Simulation summary

We ran r2SCAN on walstromite (BaCa2Si3O9) and found that its mean Ba Bader volume is 23.9 Å3, its mean Ca Bader volume is 12.0 Å3, its mean Si Bader volume is 2.8 Å3 and its mean O Bader volume is 15.9 Å3.
We ran r2SCAN on Be2Ge2As3P (C2) and found that its theoretical smallest direct gap is 1.36 eV.
We ran r2SCAN on PrTh3 (Pm-3m) and found that its cell volume per atom is 32.9 Å³ per atom.
We ran r2SCAN on the (101) MnFe2Ni3 surface (P4/nmm) (thickness t = 9.9 Å) and found that its E_vac − EF is 4.28 eV.
We ran PBEsol on the (010) La2ScInO6 surface (P21/c) (thickness t = 11.3 Å) and found that its surface electron affinity χ is 2.74 eV.
We ran OFR2 on AuIn3As2Te2 (P-4m2) (under 8 GPa pressure) and found that its theoretical bandgap is 0.00 eV.
When MoGaB (Cmcm) is calculated with r2SCAN, the rigidity modulus is 132.8 GPa and the Young's modulus (Y) is 333 GPa.
We ran r2SCAN with spin–orbit coupling on holes in Sr3In2P4 (Pnnm) (remark: The undoped crystal's own electrons and holes change the coefficient by 10 μV/K or more up to 10¹⁸ per cm³ at 900 K, and the second set's often at heavier doping and lower temperature too. Those values hang on the gap, and on giving electrons and holes the same relaxation time. r2SCAN usually makes a gap too narrow. HSE06 gives these bands a gap of 1.33 eV) and found that its absolute Seebeck coefficient S(T = 900 K) at doping level N = 1e+18 cm⁻³ is 606 uV/K, its absolute Seebeck coefficient S(T = 900 K) at doping level N = 1e+19 cm⁻³ is 444 uV/K, its absolute Seebeck coefficient S(T = 900 K) at doping level N = 1e+20 cm⁻³ is 256 uV/K and its absolute Seebeck coefficient S(T = 900 K) at doping level N = 1e+21 cm⁻³ is 106 uV/K.
We ran r2SCAN on skutterudite CoAs3 (Im-3) and found that its ρ is 6.83 g/cm3, its decomposition energy ΔEd (compound minus competing phases) is -77 meV atom⁻¹ and its cohesive energy (E_coh) is 3.62 eV per atom. In experiments on CoAs3 (Im-3), the density is 6.73 g/cm³ (skutterudite).
When Y5RuGe2 (Pnma) is calculated with r2SCAN, the ΔHf is -0.73 eV per atom.
When Au2SnF8 (P-1) is calculated with r2SCAN+rVV10, the stiffness coefficient c44 is 21.5 GPa, the stiffness coefficient c55 is 29.0 GPa, the stiffness coefficient c66 is 13.1 GPa, the stiffness coefficient c14 is 10.9 GPa, the stiffness coefficient c15 is 4.4 GPa and the stiffness coefficient c16 is 10.9 GPa.
When C15H18ClNO2 (P-1) is calculated with HSE06, the theoretical smallest direct gap is 4.44 eV and the theoretical Eg^SOC is 4.44 eV.
When LiEu2IrO6 (P21/c) is calculated with r2SCAN, the mean Li Bader volume is 2.9 Å3, the mean Eu Bader volume is 15.0 Å3, the mean Ir Bader volume is 10.6 Å3 and the mean O Bader volume is 12.4 Å3.
We ran PET-MAD-S 1.6 (machine-learned potential) on RbAu5 (P6/mmm) and found that its ΔHf is -0.20 eV per atom.
We ran PET-MAD-S 1.6 (machine-learned potential) on Ca2CdZnSe2S2 (C2) and found that its G_VRH is 9.85 GPa, its Hill Young's modulus EH is 27.61 GPa, its Poisson's ratio (Hill) is 0.402, its vL (polycrystal) is 4.122 km s⁻¹, its polycrystalline shear wave velocity is 1.669 km s⁻¹ and its θD from elastic constants is 184.9 K.
When (212)-oriented NiSi contact on (001)-oriented silicon, with boron substituted for silicon at the interface (0.56×10¹⁴/cm²) is calculated with r2SCAN (remark: the Fermi level reaches a band edge; an idealized interface; this method failed its lab check), the n-SBH shift relative to the undoped interface is 0.06 eV.
We ran r2SCAN on PtAu4Cu3 (Pmmm) (constrained to the NiAu4Cu3 lattice) and found that its θD from elastic constants is 185.1 K.
When the (101) surface of Lu2BiO2 (I4/mmm) (7.2 Å film) is calculated with HSEsol (remark: doubtful: it includes the strain energy of another functional's geometry), the specific surface energy is 1.09 J/m².
When a Zr substitutional on Y in rhombohedral yttrium oxide fluoride (R-3m) is calculated with r2SCAN with HSE06 band edges, the (3-/2-) defect level above the top of the valence band is 6.56 eV and the (3-/2-) defect level below the bottom of the conduction band is 0.08 eV.
When Mg4ZrNb3N8 (R-3m) is calculated with r2SCAN, the R at λ = 450 nm is 33 %, the R at λ = 550 nm is 19 %, the R at λ = 633 nm is 10 % and the R at λ = 650 nm is 8 %.
We ran r2SCAN+rVV10 on MoO2Cl2·H2O (Pmn21) and found that its nearest-neighbour O–H distance is 0.97 angstrom, its nearest-neighbour Mo–O distance is 1.67 angstrom and its nearest-neighbour Mo–Cl distance is 2.33 angstrom.
We ran OFR2 on Ag3Rh (P63/mmc) (remark: doubtful: it includes the strain energy of another functional's geometry) and found that its ΔHf is 0.23 eV per atom.
When a Zr substitutional on Dy in Cs3Tb2DyS6 (C2/m) is calculated with DD-RSH-CAM (remark: further charges may be stable; 4f levels left out), the (0/+) defect level above the top of the valence band is 3.12 eV and the (0/+) defect level below the bottom of the conduction band is 0.56 eV.
We ran r2SCAN on Mg5Pt4Au (P4/mmm) and found that its Pt 5d electron count per atom (filled states) is 9.4, its EF-referenced center of mass of the occupied Pt 5d partial DOS is -3.38 eV, its Au 5d electron count per atom (filled states) is 9.8 and its EF-referenced center of mass of the occupied Au 5d partial DOS is -5.11 eV.